Calculated properties

[PET-OMAD-S (machine-learned potential)] HfNbN2 (C2/m): volume per atom = 11.3 A^3/atom